Calculated properties

scotlandite (lead(II) sulfite), holes by HSE06 + spin-orbit coupling => S at carrier concentration 1e+18 cm⁻³ and T = 300 K 586 μV K⁻¹, S at carrier concentration 1e+19 cm⁻³ and T = 300 K 388 μV K⁻¹, S at carrier concentration 1e+20 cm⁻³ and T = 300 K 197 μV K⁻¹, S at carrier concentration 1e+21 cm⁻³ and T = 300 K 54 μV K⁻¹
Li2AuPS4 (No. 82) by r2SCAN shifted to the HSE06 gap => direct absorption onset at α = 1 μm⁻¹ 3.14 eV, theoretical absorption onset relative to the band gap 0.07 eV, direct absorption onset at α = 10 μm⁻¹ 3.73 eV, α_dir(589 nm) 0.00 per μm, limiting efficiency of a 0.5-micrometre-thick solar cell based on the direct absorption spectrum 3.1 %
intermetallic CaRuGa2 (No. 62) by r²SCAN => nearest-neighbour Ru–Ga distance 2.53 Å, nearest-neighbour Ca–Ru distance 2.87 Å
intermetallic FeNi9Cu2 (No. 123), -2.4% uniaxial deformation along [001] by r²SCAN => electronic DOS in a window of about ±0.4 eV centered on the Fermi energy 0.886 states/eV per atom, near-EF spin polarization -64.40 %, largest single-site spin moment (m_max) 3.106 μ_B, energy difference ΔE with respect to the unstrained lattice 2.507 meV/atom, tension-positive uniaxial stress -3.037 GPa
SrZrCo2 (P4/mmm), on the lattice of CaZrCo2 by r²SCAN => magnetic moment 0.34 Bohr magnetons per atom
Zn3Mn3O8 (C2/m) by r2SCAN+U => nearest-neighbour Mn–O distance 1.90 Å, nearest-neighbour Zn–O distance 1.95 Å
calcium hafnium tin nitride (Ca2HfSnN4) (No. 10) by r²SCAN => 46 component of the elastic stiffness tensor in Voigt notation -4.5 GPa
lanthanum actinium sulfide (LaAcS4) (No. 8) by HSE06 => theoretical smallest direct band-gap energy Eg,dir 3.54 eV, theoretical electronic band gap Eg with SOC included 2.96 eV, theoretical smallest direct gap including spin–orbit coupling (SOC) 3.50 eV